Calculated properties

When Mg3Be4Ti2N6 (I4/mmm) is calculated with DFT-r2SCAN, the conventional cell volume (Z = 2) is 303.9 Å³. We ran DFT-r2SCAN on HTB-FeF3 and found that its unit-cell volume is 711.4 Å³ and its number of formula units Z is 12.